DFT results

Formula & Space group & System & observed & Method & Result \\
\hline
Au & - & at p = 6 GPa & Au (Fm-3m) at ambient pressure: shear modulus = 27.6 GPa; Au (fcc, Fm-3m) at ambient pressure: Young's modulus = 78 GPa, C11 = 187 GPa (single crystal), C12 = 157 GPa (single crystal, 298 K) & PBEsol & density of states within about 0.2 eV of the Fermi energy 0.278 states/eV per atom; mean magnitude of the group velocity on the Fermi surface 13.53 10⁵ m/s; Hill-averaged shear modulus G$_{H}$ 30.51 GPa; VRH-averaged elastic modulus E 87.32 GPa; elastic stiffness coefficient c$_{11}$ 231.9 GPa; elastic stiffness coefficient c$_{12}$ 199.7 GPa \\
TlIBr$_{2}$ & R$\bar{3}$m, No. 166 & - & - & HSE06 & calculated band gap 2.3 eV \\
SnGeSi6 & R3m & - & - & GW (G0W0 from PBE) & calculated band gap 0.6 eV \\
beta-LiAl & Fd$\bar{3}$m, No. 227 & at p = 5 GPa & - & PBEsol & λ$_{ep}$ 0.250; electron mean free path λ (300 K) 13.88 nm \\